Calculated properties

- junction between In0.1875Ga0.8125P0.6875Sb0.3125 and Al0.1875Ga0.8125P0.4375Sb0.5625, strained to InP (001): HSE06 with spin–orbit coupling electron barrier from the first layer into the second 0.231 eV, hole barrier from the first layer into the second -0.0204 eV, calculated first layer's gap 0.967 eV
- junction between MgTe and Hg0.6875Cd0.3125Se0.125Te0.875, strained to CdTe (001): HSE06 with spin–orbit coupling (remark: a layer has next to no gap) electron barrier from the first layer into the second -1.961 eV, hole barrier from the first layer into the second -0.952 eV, calculated first layer's gap 2.935 eV, calculated second layer's gap 0.022 eV
- junction between NaTaO3 and BiAlO3, strained to BiAlO3 (001): a dielectric-dependent hybrid with spin–orbit coupling (remark: this method failed a lab check: barrier for electrons) electron barrier from the first layer into the second -0.390 eV
- Al0.125Ga0.875As/In0.6875Ga0.3125As0.5P0.5 on GaAs(001): HSE06 with spin–orbit coupling electron barrier from the first layer into the second -0.346 eV, hole barrier from the first layer into the second -0.0306 eV, calculated first layer's gap 1.44 eV, calculated second layer's gap 1.06 eV